According to r2SCAN+rVV10, cubic K3Bi (Fm-3m) has a number of electrons in occupied 3p states per K atom of 6.0, a potassium 3p band centre (filled states only, valence band top at zero) of -14.91 eV, a number of electrons in occupied 6s states per Bi atom of 1.8, a bismuth 6s band centre (filled states only, valence band top at zero) of -8.95 eV, a number of electrons in occupied 6p states per Bi atom of 4.7 and a bismuth 6p band centre (filled states only, valence band top at zero) of -0.36 eV.

At the r2SCAN level, La₃Ni₈In (R3m, rhombohedral) shows a number of electrons in occupied 5s states per In atom of 1.2, a DOS-weighted average of E − E_F over occupied In 5s states of -6.09 eV, a number of electrons in occupied 5p states per In atom of 2.2 and a DOS-weighted average of E − E_F over occupied In 5p states of -3.42 eV.

According to r2SCAN, SnW₂O₈ (P2/c, monoclinic) has a number of electrons in occupied 2p states per O atom of 4.8 and an oxygen 2p band centre (filled states only, valence band top at zero) of -2.31 eV.

According to r2SCAN+U+rVV10, Cu(OH)F (P2₁/c, monoclinic) has a number of electrons in occupied 3d states per Cu atom of 9.2, a copper 3d band centre (filled states only, valence band top at zero) of -2.98 eV, a number of electrons in occupied 2p states per O atom of 5.1, an oxygen 2p band centre (filled states only, valence band top at zero) of -3.79 eV, a number of electrons in occupied 1s states per H atom of 0.3 and a hydrogen 1s band centre (filled states only, valence band top at zero) of -6.63 eV.

According to r2SCAN, YHf4Zn5 (P4/mmm) has a number of electrons in occupied 4d states per Y atom of 2.6, a DOS-weighted average of E − E_F over occupied Y 4d states of -1.80 eV, a number of electrons in occupied 5d states per Hf atom of 3.6, a DOS-weighted average of E − E_F over occupied Hf 5d states of -1.95 eV, a number of electrons in occupied 3d states per Zn atom of 9.9 and a DOS-weighted average of E − E_F over occupied Zn 3d states of -7.37 eV.

According to r2SCAN+rVV10, Cs₂H₂Cl₃F (Fmm2, orthorhombic) has a number of electrons in occupied 5p states per Cs atom of 6.0, a cesium 5p band centre (filled states only, valence band top at zero) of -6.17 eV, a number of electrons in occupied 1s states per H atom of 0.4, a hydrogen 1s band centre (filled states only, valence band top at zero) of -5.46 eV, a number of electrons in occupied 3p states per Cl atom of 5.6 and a chlorine 3p band centre (filled states only, valence band top at zero) of -1.01 eV.

At the r2SCAN level, La₂NiSi₃ (P6/mmm, hexagonal) shows a number of electrons in occupied 3p states per Si atom of 2.9 and a DOS-weighted average of E − E_F over occupied Si 3p states of -3.02 eV.

According to r2SCAN+rVV10, LiY(BH4)4 (P-42m) has a number of electrons in occupied 4d states per Y atom of 1.6, an yttrium 4d band centre (filled states only, valence band top at zero) of -2.16 eV, a number of electrons in occupied 2p states per B atom of 2.7, a boron 2p band centre (filled states only, valence band top at zero) of -1.13 eV, a number of electrons in occupied 1s states per H atom of 1.0 and a hydrogen 1s band centre (filled states only, valence band top at zero) of -2.29 eV.

At the r2SCAN level, Sr8Sn2Ge (C2/m) shows a number of electrons in occupied 4p states per Ge atom of 4.3 and a DOS-weighted average of E − E_F over occupied Ge 4p states of -1.53 eV.

According to r2SCAN, Sr₃O₂(PO₄) (Cmc2₁, orthorhombic) has a number of electrons in occupied 3p states per P atom of 1.1, a phosphorus 3p band centre (filled states only, valence band top at zero) of -5.41 eV, a number of electrons in occupied 2p states per O atom of 5.1 and an oxygen 2p band centre (filled states only, valence band top at zero) of -2.29 eV.

According to r2SCAN+rVV10, C14H10F6N2 (P-1) has a number of electrons in occupied 2p states per F atom of 5.0 and a fluorine 2p band centre (filled states only, valence band top at zero) of -6.87 eV.

At the r2SCAN level, Pt₁₂Ga₃Sn (P4/mmm, tetragonal) shows a number of electrons in occupied 5s states per Sn atom of 1.5, a DOS-weighted average of E − E_F over occupied Sn 5s states of -7.86 eV, a number of electrons in occupied 5p states per Sn atom of 2.5 and a DOS-weighted average of E − E_F over occupied Sn 5p states of -5.28 eV.